| Compound | Symmetry | Method | Net moment [μB/atom] |
|---|---|---|---|
| tetragonal Hf2TiVAs2 | No. 115 | r2SCAN | 0.00 |
| monoclinic CoRu2Ir3 | No. 11 | r2SCAN | 0.00 |
| hexagonal tricobalt nitride | - | PBEsol | 0.62 |
| monoclinic K3YPu2O9 | No. 5 | r2SCAN+U | 0.00 |